We ran HSE on CdAg₂SiTe₃Se [Cm] and found that its calculated electronic band gap is 1.1 eV.
When GaCu₂Te₂Se [Cc] is calculated with HSE, the calculated electronic band gap is 0.0 eV.
When AuPt₄Y [F4̄3m] is calculated with r²SCAN, the calculated electronic band gap is 0.0 eV.
When φ-AgIn2 [I4/mcm] (-3% biaxial strain in the (110) plane) is calculated with HSE, the calculated electronic band gap is 0.0 eV. In the lab, unstrained AgIn2 (C16, I4/mcm) shows a band gap of 0 eV (a metal, no gap).
When Ag₂UO₈Se₂ [P2₁/c] is calculated with HSE, the calculated electronic band gap is 3.3 eV.
When CuTiP₂ [P4/nmm] is calculated with r²SCAN, the calculated electronic band gap is 0.0 eV.
We ran PBEsol+DMFT on GaRuCa₂ [R3m] and found that its calculated electronic band gap is 0.0 eV.
When La₆Se₅ [C2/m] is calculated with r2SCAN+rVV10, the calculated electronic band gap is 0.0 eV.
When CoNbGe [F4̄3m] is calculated with LDA, the calculated electronic band gap is 1.1 eV.
We ran HSE on PdCs₂I₂Cl₂ [Cmmm] and found that its calculated electronic band gap is 2.2 eV.
When CoIr₂Mo [Ama2] (+1% uniaxial strain along [100]) is calculated with GGA-PBEsol, the calculated electronic band gap is 0.0 eV.
We ran rMS-RPBEl on CrPd3 [I4/mmm] (-0.8% biaxial strain in the (001) plane) and found that its calculated electronic band gap is 0.0 eV.